PET-OMAD-S+D3(BJ) (machine-learned potential) predicts that C10H6N2Se2 in P-1 has a volume of the unit cell of 466.0 Å³, a number of formula units Z of 2 and a volume per atom of 11.65 Å³.
GGA-PBEsol predicts that rhombohedral sodium azide has a cell volume (hexagonal axes) of 174.5 Å³, a number of atoms in the cell of 12 and a volume per atom of 14.54 Å³.
GGA-PBEsol gives tetragonal KScZr2O6 in I-42m a unit cell volume of 253.6 Å³ and a number of formula units Z of 2.
HISS gives double half-Heusler Ti2Ni2InSb a volume of the conventional unit cell of 401.8 Å³ and a number of formula units Z of 4.